Calculated properties

Ti₃WC₄ [P6₃mc, no. 186], dilute Cu impurity; r2SCAN meta-GGA; heat of solution of Cu 3.14 eV; heat of solution of Cu at saturation 3.14 eV; change of volume by one atom of Cu 8.8 Å³; excess of the heat at saturation over that from the element 0.00 eV
ordered Hf₀.₂₅Ti₀.₇₅N [Pm-3m, no. 221], dilute Cu impurity; r2SCAN meta-GGA; heat of solution of Cu 1.91 eV; heat of solution of Cu at saturation 1.91 eV; change of volume by one atom of Cu 0.8 Å³; excess of the heat at saturation over that from the element 0.00 eV
Fe2Ir [Cmcm], dilute Cu solute; r2SCAN meta-GGA; heat of solution of Cu 0.48 eV; heat of solution of Cu at saturation 0.48 eV; change of volume by one atom of Cu -3.2 Å³; excess of the heat at saturation over that from the element 0.00 eV